trigonal Au1 Co1 Sn2 [P-3m1]
functional: DFT-PBEsol
conventional cell volume (4 atoms): 75.70 Å³

Tl3BiTe [P4/nmm]
functional: DFT-r2SCAN
unit cell volume (Z = 2): 334.0 Å³

monoclinic Pt1 S3 Se1 Sn1 [Cm]
functional: SevenNet-0+D3(BJ) (machine-learned potential)
unit cell volume: 494.3 Å³
number of atoms in the cell: 24

trigonal Au3 Rb1 Se2 [P-3m1]
functional: rev-vdW-DF2
unit-cell volume: 170.4 Å³
number of formula units Z: 1

monoclinic Mg5 O6 Zn1 [P2/m]
functional: DFT-r2SCAN
volume of the unit cell (Z = 1): 111.9 Å³

rock-salt InP
functional: DFT-PBE
unit cell volume (Z = 4): 169.4 Å³

cubic Ca6 F1 N1 Si2 [Fm-3m]
functional: DFT (LDA)
unit cell volume (Z = 4): 807.3 Å³

icosahedral boron arsenide (B₆As)
functional: BLYP
unit cell volume (hexagonal axes): 413.1 Å³
number of formula units Z: 6

tetragonal Al1 Cu1 Ni6 [P4/mmm]
functional: MACE-MPA-0 (machine-learned potential)
unit cell volume: 89.79 Å³
number of atoms in the cell: 8

monoclinic Be1 Ge1 O4 Pb1 [Cm]
functional: DFT-r2SCAN
unit cell volume (14 atoms): 189.4 Å³

Ag4Al [Immm]
functional: SevenNet-l3i5 (machine-learned potential)
cell volume (Z = 2): 174.2 Å³

Ba5Y3S8 [R-3m]
functional: DFT-r2SCAN
unit cell volume (hexagonal axes, Z = 3): 1324 Å³
volume per atom: 27.58 Å³

hexagonal Al1 Y1 Zn2 [P6₃/mmc]
functional: MS-PBEl
cell volume V: 152.0 Å³
number of formula units Z: 2

tetragonal Ag1 Cu2 Ni1 [P4/mmm]
functional: MACE-MPA-0 (machine-learned potential)
volume of the unit cell: 52.84 Å³
number of formula units Z: 1

V3Al [Pm-3n]
functional: DFT-PBEsol
cell volume (8 atoms): 107.3 Å³

cubic Mn3 N1 Sn1 [Pm-3m]
functional: SCAN
remark: doubtful
unit cell volume: 68.33 Å³
number of formula units Z: 1

Al4P3Sb [Amm2]
functional: GFN1-xTB (tight binding)
volume of the unit cell (16 atoms): 353.3 Å³

monoclinic Al2 Ba1 Mg2 N4 [Cm]
functional: DFT-r2SCAN
unit-cell volume (18 atoms): 230.9 Å³
volume per atom: 12.83 Å³

tetragonal Al2 Ba1 O6 Sn1 [P4/mmm]
functional: DFT-r2SCAN
cell volume V (10 atoms): 106.6 Å³

monoclinic Li2 Pt1 Se2 [C2/m]
functional: r2SCAN+rVV10
cell volume V (10 atoms): 184.0 Å³

tetragonal Mg6 Sn1 Zn1 [P4/mmm]
functional: DFT-PBE
unit cell volume: 172.6 Å³
number of formula units Z: 1
volume per atom: 21.58 Å³

tetragonal Ga1 Ni7 Si2 [I4/mmm]
functional: DFT-r2SCAN
unit cell volume (20 atoms): 233.8 Å³

monoclinic Al1 In1 Ni2 O5 [C2/m]
functional: r2SCAN+U
unit cell volume (Z = 16): 1508 Å³

theta-Ni2Si [P63/mmc]
functional: DFT-PBEsol
unit cell volume (6 atoms): 63.72 Å³